Computed values

## ZnSr<sub>2</sub>SiS<sub>5</sub> [Pbca]
r2SCAN+rVV10 results
conventional cell volume (72 atoms): 1636 Å³

## SnSi<sub>3</sub>C<sub>2</sub>Ge<sub>2</sub> [Cm]
MS2 results
volume of the conventional unit cell (16 atoms): 253.9 Å³
volume per atom: 15.87 Å³

## LaAgNiZn [R3m]
LDA results
conventional cell volume (hexagonal axes): 227.7 Å³
number of atoms in the cell: 12

## Ba3GeO5 [I4/mcm]
PBE results
unit cell volume (Z = 4): 645.1 Å³

## VPO<sub>3</sub> [P-31c]
r2SCAN+U results
volume of the unit cell: 227.4 Å³
number of atoms in the cell: 20

## SrGeMoO<sub>6</sub> [P312]
rVV10 results
unit cell volume (Z = 1): 123.9 Å³

## sulfur [P3<sub>1</sub>21]
PBE results
remark: doubtful
cell volume V: 96.95 Å³
number of atoms in the cell: 3

## Na2SnF6 [P-31m]
PBEsol results
conventional cell volume: 123.9 Å³
number of formula units Z: 1
volume per atom: 13.77 Å³